Simulation summary

- Bi2S2BrCl (Pmm2): SevenNet-l3i5+D3(BJ) (machine-learned potential) (remark: doubtful: it relaxed to a cell whose proportions differ from the given one's by over 8%) cell volume 170.3 Å³, number of atoms in the cell 6
- BaN6 (Fddd): PBEsol+D3 conventional cell volume (56 atoms) 922.6 Å³